| Crystal | Space group | System | Method | avg. screening shift (O 1s) [eV] |
|---|---|---|---|---|
| NO2 | P6_3mc | element: O | r2SCAN | 1.76 |
| ScO(OH)·H2O | P2_1 | element: O | r2SCAN | 2.68 |